r²SCAN run on Rb3(SO4)F in I4/mcm finished: S–O nearest-neighbor distance = 1.49 Å, Rb–F nearest-neighbor distance = 2.76 Å
r2SCAN+U run on rhombohedral ScTiV2O6 in R3 finished: elastic modulus c15 = 2.3 GPa
r²SCAN run on orthorhombic Ti3C2N in Immm finished: SC gap = 0.080 meV, λ_L = 43 nm, coherence length ξ = 1300 nm, phonon-enhanced Sommerfeld coefficient = 4.8 mJ/(K² mol of formula units), spin-summed density of states at the Fermi energy = 0.25 per eV per atom, Drude plasma frequency = 5.4 eV
r2SCAN+rVV10 run on InSe(0001) (P-6m2) on top of rhombohedral LiCoO2(10-14) finished: W_sep = 0.36 J/m², shortest nearest-neighbor distance across the interface = 2.97 Å, interfacial dipole energy = 0.07 eV